Simulation summary

r²SCAN run on CdGa10O16 [R3m] finished: volume of the conventional unit cell (hexagonal axes) = 865.1 Å³, number of atoms in the cell = 81